Simulation summary

trigonal CuAu2TaTe4 (P31, #144) by phonons at Γ and the response to a field (r2SCAN) => εs (AMSET input) 9.7, effective polar optical phonon energy ħω_po 11 meV
BaP8 (P-1) by phonons at Γ and the response to a field (r2SCAN) => εs (AMSET input) 12.4, effective polar optical phonon energy ħω_po 16 meV